Calculated properties

beta-Zr₂O₉P₂ (100), terminated by 2 O, with Zr₂O₅P₂ beneath, from the bulk band edges by r2SCAN meta-GGA => surface IP 8.2 eV